Simulation summary

Task: estimate the r²SCAN shifted to the HSE06 gap result for Ca2V2O7 (C2/m).
Answer: principal refractive index at 589 nm (20° from a) 1.92, index of refraction for b-polarized light (589 nm) 1.99 and n (λ = 589 nm, E at 32° to c) 2.01

Q: What does r²SCAN shifted to the HSE06 gap give for AcAlF6 (#166)?
A: The n⊥c (λ = 589 nm) is 1.53 and the refractive index nc at 589 nm is 1.55.

Q: What does r²SCAN shifted to the HSE06 gap give for Na3S6Tb2Tm (#12)?
A: The refractive index at 589 nm normal to the ab plane is 2.22, the real part of the refractive index for E ∥ a at 589 nm is 2.37 and the index of refraction for b-polarized light (589 nm) is 2.37.

Task: estimate the r²SCAN+rVV10 shifted to the HSE06 gap result for NiS2 (R-3m).
Answer: n⊥c (λ = 589 nm) 4.54 and refractive index nc at 589 nm 3.67

Task: estimate the r²SCAN+rVV10 shifted to the HSE06 gap result for Ba4Bi2PdSb2 (#12).
Answer: principal refractive index at 589 nm (5° from a) 3.51, index of refraction for b-polarized light (589 nm) 3.92 and RI at 589 nm (close to the ab-plane normal) 4.56

Q: What does r²SCAN shifted to the HSE06 gap give for Sr3RhCmO6 (R-3c)?
A: The n⊥c (λ = 589 nm) is 2.10 and the refractive index nc at 589 nm is 2.25.

Task: estimate the r²SCAN+rVV10 shifted to the HSE06 gap result for SnCl4·8H2O (C2/c).
Answer: index of refraction for b-polarized light (589 nm) 1.59, n (λ = 589 nm, E at 16° to c) 1.60 and principal refractive index at 589 nm (15° from a) 1.62

Q: What does r²SCAN+rVV10 shifted to the HSE06 gap give for Cl6Cs3Np (#12)?
A: The index of refraction for b-polarized light (589 nm) is 1.61, the n (λ = 589 nm, E at 60° to c) is 1.62 and the principal refractive index at 589 nm (30° from a) is 1.63.

Q: What does r²SCAN+rVV10 shifted to the HSE06 gap give for LaPrGeCl2 (P3m1)?
A: The n⊥c (λ = 589 nm) is 2.06 and the refractive index nc at 589 nm is 3.53.

Task: estimate the r²SCAN shifted to the HSE06 gap result for Nd5O4(TeO3)2Cl3 (C2/m).
Answer: n (λ = 589 nm, E at 22° to c) 1.92, index of refraction for b-polarized light (589 nm) 1.97 and principal refractive index at 589 nm (22° from a) 2.02

Q: What does r²SCAN+rVV10 shifted to the HSE06 gap give for H6OSi2 (#19)?
A: The real part of the refractive index for E ∥ a at 589 nm is 1.59, the index of refraction for b-polarized light (589 nm) is 1.60 and the refractive index nc at 589 nm is 1.59.

Task: estimate the r²SCAN+rVV10 shifted to the HSE06 gap result for C2H4K2N2O5 (P21/c).
Answer: principal refractive index at 589 nm (32° from a) 1.55, index of refraction for b-polarized light (589 nm) 1.67 and n (λ = 589 nm, E at 12° to c) 1.72